Calculated properties

1. ZrSn₃O₈ (zirconium tin oxide) [Pmn2₁, No. 31]: r²SCAN unit-cell volume (24 atoms) 295.0 Å³, volume per atom 12.29 Å³
2. CeTi₂O₅ (cerium titanium oxide) [P-1, No. 2]: r2SCAN+U unit cell volume (16 atoms) 217.9 Å³, volume per atom 13.62 Å³
3. Ge2Si [C2/c]: PBEsol volume of the unit cell (24 atoms) 525.8 Å³
4. rock-salt BaO: SevenNet-l3i5+D3(BJ) (machine-learned potential) volume of the conventional unit cell (8 atoms) 172.7 Å³
5. Cd2 S3 Se2 Te1 Zn4 [Cm, No. 8]: MACE-MPA-0 (machine-learned potential) unit-cell volume (24 atoms) 593.9 Å³
6. Bi1 Cu2 La1 O2 Se2 [Cmm2, No. 35]: r²SCAN conventional cell volume 852.5 Å³, number of atoms in the cell 48
7. CuNi2IO6 [R3]: PBEsol (remark: doubtful: the cells may be in different spin or electronic states, so their differences needn't come from the stated change) unit cell volume (hexagonal axes, 30 atoms) 312.3 Å³
8. Mo-Ni compound MoNi₅ [Cmmm, No. 65]: PBEsol unit-cell volume (12 atoms) 133.3 Å³, volume per atom 11.10 Å³
9. W-Mo-Ni compound WMoNi₆ [P-6m2, No. 187]: PBE cell volume V 95.73 Å³, number of formula units Z 1, volume per atom 11.97 Å³
10. ThC (thorium carbide) [P6₃/mmc, No. 194]: r²SCAN cell volume V (Z = 2) 75.96 Å³
11. Li1 O5 Si1 Ta1 [P2₁/c, No. 14]: r²SCAN unit cell volume 382.1 Å³, number of formula units Z 4
12. NaAg2F6 [P1]: r²SCAN unit cell volume (9 atoms) 138.9 Å³, volume per atom 15.43 Å³